DFT results

We ran PBEsol on C₂OSc₈ (#12) and found that its volume of the unit cell (Z = 2) is 384.3 Å³.
We ran PBEsol on PtSi₈Ti₆Zr (#6) and found that its volume of the unit cell (Z = 1) is 237.9 Å³ and its volume per atom is 14.87 Å³.
When Ga₃In₂N₈Sc₃ (#6) is calculated with r²SCAN, the volume of the unit cell is 216.7 Å³ and the number of formula units Z is 1.
We ran PBE on CN₅Ta₆ (#38) and found that its volume of the unit cell (24 atoms) is 279.2 Å³.
We ran PBEsol on GeNiPdSiTi (#44) and found that its volume of the unit cell (10 atoms) is 143.2 Å³ and its volume per atom is 14.32 Å³.
When CdIrSi₃ (#107) is calculated with PBEsol, the volume of the unit cell (Z = 2) is 162.0 Å³ and the volume per atom is 16.20 Å³.
We ran PBEsol on C₅TaTi₄ (#87) and found that its volume of the unit cell (Z = 2) is 202.5 Å³ and its volume per atom is 10.12 Å³.
When Pb₃Si₅ (#8) is calculated with LAK, the volume of the unit cell is 452.7 Å³ and the number of atoms in the cell is 16.
We ran r²SCAN on Ba3CaPa2N6 (C2/m) and found that its volume of the unit cell (24 atoms) is 439.9 Å³.
We ran r²SCAN on Cu₆La₆O₁₇ (#12) and found that its volume of the unit cell (58 atoms) is 818.4 Å³.
We ran PBE on INNiZn (#160) and found that its volume of the unit cell (hexagonal axes, 12 atoms) is 213.4 Å³ and its volume per atom is 17.78 Å³.
When TbFe2Al10 (Cmcm) is calculated with r²SCAN, the volume of the unit cell (52 atoms) is 798.7 Å³ and the volume per atom is 15.36 Å³.